Computed values

crystal & symmetry & functional & remark & net magnetic moment μ [μB per atom] \\
\hline
Zr4InN2 & Cmcm & DFT (r2SCAN) & - & 0.00 \\
HfTa2W4 & I4/mmm & DFT (r2SCAN) & - & 0.00 \\
Sc3TiMnP5 & R3m & r2SCAN+rVV10 & the magnetic order is undecided & 0.34 \\
Ta2PdC & P-3m1 & DFT (r2SCAN) & - & 0.00 \\